Simulation summary

Formula  Symmetry  System  Theory  Remark  Result  lab value
ordered AlAs0.5P0.5  #115  -  DFT (r2SCAN)  -  phonon entropy at 50 K 3.0 J/(mol K); phonon entropy at 100 K 12.0 J/(mol K); phonon entropy at 200 K 31.0 J/(mol K); phonon entropy at 298 K 46.8 J/(mol K); phonon entropy at 600 K 78.6 J/(mol K); phonon entropy at 1000 K 103.6 J/(mol K)  -
MoRh2  Cmcm  -  DFT (r2SCAN)  -  distance to the convex hull 0.0 meV atom⁻¹; crystal binding energy relative to isolated atoms 5.76 eV atom⁻¹; DOS at E_F 0.67 per eV per atom; bare Sommerfeld coefficient 4.71 mJ/(mol K²); calculated density 11.78 g/cm^3  -
Ti3Mo3Sb2  R32  -  DFT (r2SCAN)  -  distance to the convex hull 7 meV atom⁻¹; crystal binding energy relative to isolated atoms 4.86 eV atom⁻¹; DOS at E_F 0.48 per eV per atom; bare Sommerfeld coefficient 9.04 mJ/(mol K²); calculated density 8.41 g/cm^3; formation enthalpy with spin-orbit coupling -0.355 eV atom⁻¹  -
CrNbSe5 (chromium niobium selenide)  #11  -  r2SCAN+rVV10  -  distance to the convex hull 0.0 meV atom⁻¹; crystal binding energy relative to isolated atoms 4.20 eV atom⁻¹; DOS at E_F 0.23 per eV per atom; bare Sommerfeld coefficient 3.85 mJ/(mol K²); calculated density 5.92 g/cm^3  -
amorphous Ge42Si22Te36  -  -  r2SCAN+rVV10  a learned potential made the glass  S_vib(300 K) 4.52 k_B per atom; zero point energy E_ZP 31.5 meV atom⁻¹  -
ScAuGe (scandium gold germanide)  #216  -  DFT (r2SCAN)  -  C_V,m at 50 K 23.1 J/(mol K); C_V,m at 100 K 48.3 J/(mol K); C_V,m at 200 K 66.0 J/(mol K); C_V,m at 298 K 70.5 J/(mol K); C_V,m at 600 K 73.8 J/(mol K); C_V,m at 1000 K 74.4 J/(mol K)  -
CoNi3Ge2  P3m1  -  PBEsol+DMFT  -  Sommerfeld constant 14.868 mJ/(mol K²)  -
V3C4 (vanadium carbide)  #71  -  PBEsol+DMFT  -  Sommerfeld constant 11.991 mJ/(mol K²)  -
Nb4SbSe8  #216  (0 0 1) surface plane, 5.3 Å thick  PBEsol+DMFT  -  Sommerfeld constant 50.15 mJ/(mol K²)  -
HfSbSiSe6  C2/m  -  PET-MAD, harmonic, at constant volume, on a structure that the potential relaxed and DFT didn't  -  harmonic vibrational heat capacity at T = 298 K using a machine-learning force field (MLFF) 211.5 J/(mol K)  -
Mg2RhGa3 intermetallic  #15  -  DFT (r2SCAN)  -  distance to the convex hull 93 meV atom⁻¹; crystal binding energy relative to isolated atoms 3.24 eV atom⁻¹; DOS at E_F 0.22 per eV per atom; bare Sommerfeld coefficient 3.18 mJ/(mol K²); calculated density 5.97 g/cm^3  -
BaPt2BiAs  P21/m  -  DFT (r2SCAN)  -  distance to the convex hull 47 meV atom⁻¹; crystal binding energy relative to isolated atoms 4.47 eV atom⁻¹; DOS at E_F 0.67 per eV per atom; bare Sommerfeld coefficient 7.95 mJ/(mol K²); calculated density 10.81 g/cm^3; formation enthalpy with spin-orbit coupling -0.708 eV atom⁻¹  -
Fe3Rh5 intermetallic  #65  -  DFT (r2SCAN)  -  distance to the convex hull 62 meV atom⁻¹; crystal binding energy relative to isolated atoms 5.27 eV atom⁻¹; DOS at E_F 0.65 per eV per atom; bare Sommerfeld coefficient 12.24 mJ/(mol K²); calculated density 10.47 g/cm^3  -
MgFeGa intermetallic  #129  -  DFT (r2SCAN)  -  distance to the convex hull 95 meV atom⁻¹; crystal binding energy relative to isolated atoms 3.12 eV atom⁻¹; DOS at E_F 0.59 per eV per atom; bare Sommerfeld coefficient 4.17 mJ/(mol K²); calculated density 5.18 g/cm^3  -
NbPbAs  P4/nmm  -  PBEsol+DMFT  -  Sommerfeld constant 4.866 mJ/(mol K²)  -
YRh2Al2  I4/mmm  on the lattice of YCo2Al2  PBEsol+DMFT  -  Sommerfeld constant 6.195 mJ/(mol K²)  -
Sc2RhNi  P4/mmm  -  PBEsol+DMFT  -  Sommerfeld constant 5.332 mJ/(mol K²)  -
Co2CrS4 (cobalt chromium sulfide)  #111  -  PBEsol+DMFT  -  Sommerfeld constant 34.489 mJ/(mol K²)  -
C8H8N2Na2O14U  #2  -  r2SCAN+U  -  C_V,m at 50 K 94 J/(mol K); C_V,m at 100 K 224 J/(mol K); C_V,m at 200 K 382 J/(mol K); C_V,m at 298 K 480 J/(mol K); C_V,m at 600 K 648 J/(mol K); C_V,m at 1000 K 742 J/(mol K)  -
NiSb2 (nickel antimonide)  #225  with the lattice vectors of PtSb2  PBEsol+DMFT  -  Sommerfeld constant 3.570 mJ/(mol K²)  -
Ni5Ag3 intermetallic  #65  -  DFT (r2SCAN)  -  distance to the convex hull 317 meV atom⁻¹; crystal binding energy relative to isolated atoms 3.67 eV atom⁻¹; DOS at E_F 0.82 per eV per atom; bare Sommerfeld coefficient 15.44 mJ/(mol K²); calculated density 9.86 g/cm^3  -
amorphous Sb21S65Te14  -  -  r2SCAN+rVV10  a learned potential made the glass  S_vib(300 K) 4.49 k_B per atom; zero point energy E_ZP 32.9 meV atom⁻¹  -
MgSO3·6H2O  #146  -  r2SCAN+rVV10  -  phonon entropy at 50 K 28 J/(mol K); phonon entropy at 100 K 80 J/(mol K); phonon entropy at 200 K 191 J/(mol K); phonon entropy at 298 K 285 J/(mol K); phonon entropy at 600 K 520 J/(mol K); phonon entropy at 1000 K 734 J/(mol K)  standard entropy 351 J/(mol K) for MgSO3(H2O)6 (trigonal, 298 K)
Ba2Pt2Sn intermetallic  #71  -  DFT (r2SCAN)  -  distance to the convex hull 83 meV atom⁻¹; crystal binding energy relative to isolated atoms 4.59 eV atom⁻¹; DOS at E_F 0.52 per eV per atom; bare Sommerfeld coefficient 6.15 mJ/(mol K²); calculated density 9.43 g/cm^3; formation enthalpy with spin-orbit coupling -0.815 eV atom⁻¹  -